r2SCAN meta-GGA run on Ba2NiGe2P5 (P21/c, monoclinic) finished: volume of the unit cell (40 atoms) = 952.0 Å³